Calculations on LuO4W (P2/c) with r²SCAN+U yield an E_f of -2.95 eV per atom.